Simulation summary

[r²SCAN] orthorhombic Er2SrS4 (Pnma): heat capacity at 50 K and constant volume = 49.0 J/(mol K), heat capacity at 100 K and constant volume = 105.0 J/(mol K), heat capacity at 200 K and constant volume = 149.8 J/(mol K), heat capacity at 298 K and constant volume = 162.4 J/(mol K), heat capacity at 600 K and constant volume = 171.5 J/(mol K), heat capacity at 1000 K and constant volume = 173.6 J/(mol K)
[r²SCAN] tetragonal BiAl2Sr5 (I4/mcm): energy above the convex hull = 26 meV/atom, cohesive energy per atom = 2.78 eV/atom, DOS at the Fermi level = 0.41 per eV per atom, bare electronic specific heat coefficient γ = 7.68 mJ/(mol K²), crystal density = 3.89 g/cm^3, heat of formation with spin-orbit effects included = -0.464 eV/atom
[r²SCAN] triclinic MnMgBiO6 (P-1): heat capacity at 50 K and constant volume = 22.5 J/(mol K), heat capacity at 100 K and constant volume = 62.1 J/(mol K), heat capacity at 200 K and constant volume = 132.3 J/(mol K), heat capacity at 298 K and constant volume = 171.0 J/(mol K), heat capacity at 600 K and constant volume = 207.9 J/(mol K), heat capacity at 1000 K and constant volume = 218.7 J/(mol K)
[r²SCAN] hexagonal In3Ba9N2 (P6_3/mmc): energy above the convex hull = 0.0 meV/atom, cohesive energy per atom = 3.05 eV/atom, DOS at the Fermi level = 0.64 per eV per atom, bare electronic specific heat coefficient γ = 21.1 mJ/(mol K²), crystal density = 4.91 g/cm^3
[r2SCAN+rVV10] Pd2Te3 (P-3m1): vibrational contribution to the entropy at 50 K = 33.5 J/(mol K), vibrational contribution to the entropy at 100 K = 90.0 J/(mol K), vibrational contribution to the entropy at 200 K = 166.5 J/(mol K), vibrational contribution to the entropy at 298 K = 214.5 J/(mol K), vibrational contribution to the entropy at 600 K = 300.5 J/(mol K), vibrational contribution to the entropy at 1000 K = 364.0 J/(mol K)
[r2SCAN+rVV10] orthorhombic Gd3SiSe2 (Immm): energy above the convex hull = 0.0 meV/atom, cohesive energy per atom = 5.58 eV/atom, DOS at the Fermi level = 0.31 per eV per atom, bare electronic specific heat coefficient γ = 4.44 mJ/(mol K²), crystal density = 7.31 g/cm^3
[r²SCAN] cubic RuTaAs (F-43m): vibrational contribution to the entropy at 50 K = 6.0 J/(mol K), vibrational contribution to the entropy at 100 K = 26.1 J/(mol K), vibrational contribution to the entropy at 200 K = 64.2 J/(mol K), vibrational contribution to the entropy at 298 K = 91.2 J/(mol K), vibrational contribution to the entropy at 600 K = 141.6 J/(mol K), vibrational contribution to the entropy at 1000 K = 179.4 J/(mol K)
[r2SCAN+U] tetragonal potassium tetrafluoronickelate(II) (K2NiF4) (I4/mmm): vibrational contribution to the entropy at 50 K = 14.7 J/(mol K), vibrational contribution to the entropy at 100 K = 58.1 J/(mol K), vibrational contribution to the entropy at 200 K = 139.3 J/(mol K), vibrational contribution to the entropy at 298 K = 198.8 J/(mol K), vibrational contribution to the entropy at 600 K = 313.6 J/(mol K), vibrational contribution to the entropy at 1000 K = 401.1 J/(mol K)
[r²SCAN] tetragonal PdMnSc2 (P4/mmm): energy above the convex hull = 50 meV/atom, cohesive energy per atom = 4.32 eV/atom, DOS at the Fermi level = 0.81 per eV per atom, bare electronic specific heat coefficient γ = 7.60 mJ/(mol K²), crystal density = 5.66 g/cm^3
[r²SCAN] monoclinic AuPd8Sb2 (C2/m): energy above the convex hull = 39 meV/atom, cohesive energy per atom = 4.06 eV/atom, DOS at the Fermi level = 0.48 per eV per atom, bare electronic specific heat coefficient γ = 12.3 mJ/(mol K²), crystal density = 11.86 g/cm^3, heat of formation with spin-orbit effects included = -0.296 eV/atom
[r²SCAN] tetragonal Ni4MgLa2Ge3 (P-4m2): energy above the convex hull = 25 meV/atom, cohesive energy per atom = 4.58 eV/atom, DOS at the Fermi level = 0.56 per eV per atom, bare electronic specific heat coefficient γ = 13.1 mJ/(mol K²), crystal density = 7.19 g/cm^3
[r²SCAN] tetragonal Au6CrMg (P4/mmm): energy above the convex hull = 33 meV/atom, cohesive energy per atom = 3.44 eV/atom, DOS at the Fermi level = 0.34 per eV per atom, bare electronic specific heat coefficient γ = 6.40 mJ/(mol K²), crystal density = 15.18 g/cm^3, heat of formation with spin-orbit effects included = -0.228 eV/atom
[r2SCAN+rVV10] amorphous zinc germanium gallium oxide (Zn0.65Ge0.25Ga0.1O1.3) (remark: a learned potential made the glass): vibrational contribution to the entropy at 300 K = 2.61 k_B per atom, energy of zero-point motion = 65.7 meV/atom
[r2SCAN+rVV10] trigonal ZnC (P-3m1): energy above the convex hull = 85 meV/atom, cohesive energy per atom = 4.61 eV/atom, DOS at the Fermi level = 0.14 per eV per atom, bare electronic specific heat coefficient γ = 0.68 mJ/(mol K²), crystal density = 5.05 g/cm^3
[r²SCAN] tetragonal Al4GaPt3La2 (P-4m2): energy above the convex hull = 34 meV/atom, cohesive energy per atom = 5.28 eV/atom, DOS at the Fermi level = 0.63 per eV per atom, bare electronic specific heat coefficient γ = 14.8 mJ/(mol K²), crystal density = 8.76 g/cm^3, heat of formation with spin-orbit effects included = -1.060 eV/atom
[PBEsol+DMFT] rhombohedral Sn4AgCo2 (R-3m): electronic heat capacity coefficient = 10.927 mJ/(mol K²)